Computed values

HSE06 + SOC gives holes in Y3WB7 (Cmcm) a thermopower S with 1e+18 carriers/cm³ at 900 K of -11 μV K⁻¹, a thermopower S with 1e+19 carriers/cm³ at 900 K of -11 μV K⁻¹, a thermopower S with 1e+20 carriers/cm³ at 900 K of -6 μV K⁻¹ and a thermopower S with 1e+21 carriers/cm³ at 900 K of 35 μV K⁻¹.